DFT results

1. BaMgZn2 (R3m): r²SCAN+SOC conventional cell volume (hexagonal axes, Z = 3) 329.4 Å³
2. V11S20 (C2/m): DFT (r2SCAN) cell volume V (62 atoms) 1415 Å³